rhombohedral K8HO3 (R-3m) by r²SCAN+rVV10 => interlayer sliding barrier 0.05 meV Å⁻², sliding energy barrier (higher value if there are two interlayer gaps) 0.05 meV Å⁻²
trigonal Ba2CaCu2Si2 (P-3m1) by r²SCAN+rVV10 => interlayer sliding barrier 0.33 meV Å⁻², sliding energy barrier (higher value if there are two interlayer gaps) 0.33 meV Å⁻²
rhombohedral ScIn2Se4 (R-3m) by r²SCAN => interlayer sliding barrier 1.11 meV Å⁻², sliding energy barrier (higher value if there are two interlayer gaps) 1.11 meV Å⁻²